DD-r2SCANH with spin-orbit coupling predicts that CsBaBi in Pnma has a difference between the lowest direct and fundamental band gaps (E_dir − E_g) in DD-r2SCANH of 0.00 eV.
DD-r2SCANH with spin-orbit coupling predicts that orthorhombic perovskite CdHfO3 has a difference between the lowest direct and fundamental band gaps (E_dir − E_g) in DD-r2SCANH of 0.00 eV.
DD-r2SCANH with spin-orbit coupling gives tetragonal CaZrV2O8 in I-4m2, tetragonal a difference between the lowest direct and fundamental band gaps (E_dir − E_g) in DD-r2SCANH of 0.00 eV.
DD-r2SCANH with spin-orbit coupling predicts that tetragonal GaAl5Sb2As4 in P-4m2, tetragonal has a difference between the lowest direct and fundamental band gaps (E_dir − E_g) in DD-r2SCANH of 0.03 eV.
DD-r2SCANH with spin-orbit coupling gives YAlO3 perovskite a difference between the lowest direct and fundamental band gaps (E_dir − E_g) in DD-r2SCANH of 0.00 eV.
DD-r2SCANH with spin-orbit coupling gives Bi2SiO5 in Cmc21 a difference between the lowest direct and fundamental band gaps (E_dir − E_g) in DD-r2SCANH of 0.07 eV.
DD-r2SCANH with spin-orbit coupling predicts that tetragonal Al2SbP in I-42d, tetragonal has a difference between the lowest direct and fundamental band gaps (E_dir − E_g) in DD-r2SCANH of 0.00 eV.
DD-r2SCANH gives trigonal Mg3S4 in P-3m1, trigonal a difference between the lowest direct and fundamental band gaps (E_dir − E_g) in DD-r2SCANH of 0.00 eV.
DD-r2SCANH with spin-orbit coupling gives BiInHf2O8 in P2 a difference between the lowest direct and fundamental band gaps (E_dir − E_g) in DD-r2SCANH of 0.01 eV.